Calculated properties

We ran DFT-r2SCAN on SrEuCl<sub>2</sub>F<sub>2</sub> [P4mm] and found that its principal EFG component V<sub>zz</sub> at the Sr site is 0.71 ×10²¹ V/m², its EFG asymmetry parameter η at the Sr site is 0.00, its Sr quadrupolar coupling constant C<sub>Q</sub> (absolute value) is 5.26 MHz, its highest Sr NQR frequency is 0.877 MHz, its principal EFG component V<sub>zz</sub> at the Eu site is 1.03 ×10²¹ V/m² and its EFG asymmetry parameter η at the Eu site is 0.00. We ran DFT-r2SCAN on Ta3Sn [Pm-3n] and found that its principal EFG component V<sub>zz</sub> at the Ta site is -3.37 ×10²¹ V/m², its EFG asymmetry parameter η at the Ta site is 0.00, its Ta quadrupolar coupling constant C<sub>Q</sub> (absolute value) is 259 MHz, its highest Ta NQR frequency is 55.4 MHz and its principal EFG component V<sub>zz</sub> at the Sn site is 0.00 ×10²¹ V/m².